Ir$_2$Si$_2$Sm (P4/nmm); DFT-r2SCAN; L* value: 76; CIELAB a*: -1; CIE b*: 6; CIELAB chroma: 6